Calculated properties

r2SCAN predicts that double perovskite Ba2CdWO6 [Fm-3m] has a n(O 2p) per atom summed over filled states of 5.1 and an occupied O 2p band center relative to the valence band maximum of -1.94 eV.

r2SCAN gives RbTlS2H2 [No. 87] a n(Rb 4p) per atom summed over filled states of 6.0, an occupied Rb 4p band center relative to the valence band maximum of -10.30 eV, a n(Tl 6s) per atom summed over filled states of 1.9, an occupied Tl 6s band center relative to the valence band maximum of -4.13 eV, a n(Tl 6p) per atom summed over filled states of 0.9 and a n(H 1s) per atom summed over filled states of 0.5.

r2SCAN predicts that GaAg3Ca2Ge4 [No. 115] has a n(Ag 4d) per atom summed over filled states of 9.8, an occupied Ag 4d band center relative to the Fermi level of -5.54 eV, a n(Ga 4s) per atom summed over filled states of 1.1, an occupied Ga 4s band center relative to the Fermi level of -7.12 eV, a n(Ga 4p) per atom summed over filled states of 2.2 and an occupied Ga 4p band center relative to the Fermi level of -4.44 eV.

r2SCAN predicts that TiAl2 [I41/amd] has a n(Ti 3d) per atom summed over filled states of 3.1, an occupied Ti 3d band center relative to the Fermi level of -1.74 eV, a n(Al 3p) per atom summed over filled states of 2.3 and an occupied Al 3p band center relative to the Fermi level of -3.68 eV.

r2SCAN gives WSc6Te2 [No. 189] a n(Te 5p) per atom summed over filled states of 4.6 and an occupied Te 5p band center relative to the Fermi level of -4.74 eV.

r2SCAN+rVV10 predicts that RbTl2TaSe4 [I-42m] has a n(Rb 4p) per atom summed over filled states of 6.0, an occupied Rb 4p band center relative to the valence band maximum of -10.32 eV, a n(Tl 6s) per atom summed over filled states of 1.9, an occupied Tl 6s band center relative to the valence band maximum of -4.02 eV, a n(Tl 6p) per atom summed over filled states of 1.0 and a n(Ta 5d) per atom summed over filled states of 3.7.

r2SCAN gives ZnLa4N2 [No. 63] a n(N 2p) per atom summed over filled states of 3.9 and an occupied N 2p band center relative to the Fermi level of -2.75 eV.

r2SCAN predicts that AlBi3O6 [No. 36] has a n(Bi 6s) per atom summed over filled states of 1.8, an occupied Bi 6s band center relative to the valence band maximum of -8.10 eV, a n(Bi 6p) per atom summed over filled states of 1.3, an occupied Bi 6p band center relative to the valence band maximum of -3.69 eV, a n(Al 3p) per atom summed over filled states of 0.7 and an occupied Al 3p band center relative to the valence band maximum of -3.64 eV.

r2SCAN gives AlGa2Cu2Sr [No. 63] a n(Cu 3d) per atom summed over filled states of 9.7, an occupied Cu 3d band center relative to the Fermi level of -3.70 eV, a n(Ga 4s) per atom summed over filled states of 1.2, an occupied Ga 4s band center relative to the Fermi level of -6.76 eV, a n(Ga 4p) per atom summed over filled states of 2.7 and an occupied Ga 4p band center relative to the Fermi level of -3.02 eV.

r2SCAN+rVV10 predicts that Y5Sb4Te [No. 71] has a n(Y 4d) per atom summed over filled states of 2.0, a n(Sb 5s) per atom summed over filled states of 1.5, an occupied Sb 5s band center relative to the Fermi level of -9.64 eV, a n(Sb 5p) per atom summed over filled states of 3.9, an occupied Sb 5p band center relative to the Fermi level of -2.76 eV and a n(Te 5s) per atom summed over filled states of 1.6.

r2SCAN predicts that Zr4C3N [No. 166] has a n(Zr 4d) per atom summed over filled states of 2.6, an occupied Zr 4d band center relative to the Fermi level of -3.74 eV, a n(C 2p) per atom summed over filled states of 3.3, an occupied C 2p band center relative to the Fermi level of -3.08 eV, a n(N 2p) per atom summed over filled states of 4.2 and an occupied N 2p band center relative to the Fermi level of -4.55 eV.

r2SCAN predicts that Ti3NbSb [P-1] has a n(Ti 3d) per atom summed over filled states of 2.9, an occupied Ti 3d band center relative to the Fermi level of -1.31 eV, a n(Nb 4d) per atom summed over filled states of 4.5, an occupied Nb 4d band center relative to the Fermi level of -1.73 eV, a n(Sb 5s) per atom summed over filled states of 1.5 and an occupied Sb 5s band center relative to the Fermi level of -10.58 eV.